Computed values

At the DFT-r2SCAN level, 3R-copper aluminum dioxide shows a Frohlich coupling (hole) of 2.0 and a Frohlich coupling (electron) of 0.93. According to DFT-r2SCAN, CaAl₂As₂O₇ (R32) has a Frohlich coupling (hole) of 8.6 and a Frohlich coupling (electron) of 3.8.